First-principles data

Formula & Symmetry & Theory & Remark & Result \\
\hline
Gd3NCl6 & P-1 & hybrid DFT (HSE06) & - & computed Eg (direct) 4.98 eV \\
MoNb₄Ba₇O₂₀ & #156 & hybrid DFT (HSE06) & - & computed Eg (direct) 4.09 eV; computed band gap including spin-orbit coupling 4.04 eV \\
BeZn₃S₄ & #121 & B3LYP & - & computed Eg (direct) 4.04 eV; ρ 3.63 g/cm³; formation energy with respect to competing phases 18 meV/atom \\
OsPr₆O₁₂ & #148 & DFT (r2SCAN) & 4f levels left out & computed Eg (direct) 0.34 eV \\
GaBiO₃ & #161 & DFT (PBEsol) & - & computed Eg (direct) 3.27 eV \\
CdCaSi₂P₄ & #82 & hybrid DFT (HSE06) & - & computed Eg (direct) 1.58 eV; computed band gap including spin-orbit coupling 1.58 eV \\
monoclinic lanthanum cobalt manganite & - & hybrid DFT (HSE06) & - & computed Eg (direct) 3.04 eV \\
C₈H₁₇N₃O₄ & #4 & hybrid DFT (HSE06) & - & computed Eg (direct) 6.25 eV; computed band gap including spin-orbit coupling 6.17 eV \\